formula & symmetry & case & theory & result \\
\hline
La4Mg3Ga & R-3m & - & PBEsol & lowest optical phonon frequency at Γ (imaginary shown as negative) 65.89 cm⁻¹ \\
NiC2N2SeS & Cm & +3% uniaxial strain along [010] & r2SCAN+rVV10 & lowest optical phonon frequency at Γ (imaginary shown as negative) 111.7 cm⁻¹ \\
TaNbCo3Ag & R3m & - & PBEsol & lowest optical phonon frequency at Γ (imaginary shown as negative) -95.66 cm⁻¹ \\
Co2Al2Si & P-3m1 & -1% uniaxial strain along [0001] & MACE-MPA-0 (machine-learned potential) & lowest optical phonon frequency at Γ (imaginary shown as negative) 199.8 cm⁻¹ \\
AgCu2Br4 & I-4 & on the lattice of AgCu2I4 & PET-OMat-S (machine-learned potential) & lowest optical phonon frequency at Γ (imaginary shown as negative) 37.11 cm⁻¹ \\
SrZrF6 & Fm-3m & - & HSE06 & lowest optical phonon frequency at Γ (imaginary shown as negative) 32.79 cm⁻¹ \\
Mg2Hg2S3Se & P3m1 & - & PBEsol+D3 & lowest optical phonon frequency at Γ (imaginary shown as negative) 15.97 cm⁻¹ \\
half-Heusler HfPtGe & F-43m & - & PET-OMAD-S (machine-learned potential) & lowest optical phonon frequency at Γ (imaginary shown as negative) 169.3 cm⁻¹ \\
Ag2ZnGeSeTe3 & Cm & on the lattice of Ag2CdGeSeTe3 & PET-MAD-S 1.6 (machine-learned potential) & lowest optical phonon frequency at Γ (imaginary shown as negative) 45.54 cm⁻¹ \\
V3Cr & P4/mmm & - & HISS & lowest optical phonon frequency at Γ (imaginary shown as negative) 149.0 cm⁻¹ \\
AlGeO3 & P-31m & - & r2SCAN & lowest optical phonon frequency at Γ (imaginary shown as negative) 202.2 cm⁻¹; average high-frequency dielectric constant 3.305; zero-frequency electronic refractive index (directional average) 1.818; birefringence n∥ − n⊥ relative to the optic axis 0.092 \\
GaGeSb & P-3m1 & - & LDA & lowest optical phonon frequency at Γ (imaginary shown as negative) 40.87 cm⁻¹ \\